CrAl8 [P-31m, No. 162] by DFT (r2SCAN) -> volume of the unit cell (Z = 1) 139.4 Å³
LaLuPBi [R3m, No. 160] by DFT (r2SCAN) -> volume of the unit cell (hexagonal axes) 341.2 Å³, number of formula units Z 3, volume per atom 28.43 Å³
Hf2Pt2S7Se [Cm] by DFT (PBEsol) -> volume of the unit cell 493.9 Å³, number of formula units Z 2
CsAgO [Cmcm] by MACE-MPA-0 (machine-learned potential) -> volume of the unit cell (12 atoms) 368.7 Å³, volume per atom 30.72 Å³
CuVF5 [C2/c, No. 15] by r²SCAN+U -> volume of the unit cell (28 atoms) 347.8 Å³
KNaO [P4/nmm, No. 129] by DFT (PBEsol) -> volume of the unit cell 97.53 Å³, number of formula units Z 2
ZnCS3 [R-3c] by RPBE -> volume of the unit cell (hexagonal axes, Z = 6) 566.2 Å³
CsCuCl2 [R-3m, No. 166] by MACE-MPA-0 (machine-learned potential) -> volume of the unit cell (hexagonal axes, 12 atoms) 544.4 Å³
SbS [Cm] by rev-vdW-DF2 -> volume of the unit cell (Z = 4) 209.3 Å³, volume per atom 26.16 Å³
In2GeS [I-42d] by hybrid DFT (HSE06) -> volume of the unit cell 445.6 Å³, number of formula units Z 4, volume per atom 27.85 Å³
K2Au [Pnma, No. 62] by DFT (r2SCAN) -> volume of the unit cell (12 atoms) 457.2 Å³
Zr2Tc3Si [P6_3/mmc, No. 194] by DFT (r2SCAN) -> volume of the unit cell (12 atoms) 198.2 Å³
Heusler MnFe2Ga by DFT (r2SCAN) (remark: not the ground state) -> volume of the unit cell (Z = 4) 198.5 Å³
Ga5AlP5As [P1, No. 1] by DFT (PBEsol) -> volume of the unit cell 249.1 Å³, number of atoms in the cell 12
Ca2ZnSn [Fm-3m] by PET-OMat-S (machine-learned potential) -> volume of the unit cell 433.3 Å³, number of formula units Z 4
InGa2As3 [R3] by MACE-MPA-0 (machine-learned potential) -> volume of the unit cell (hexagonal axes) 929.6 Å³, number of formula units Z 6, volume per atom 25.82 Å³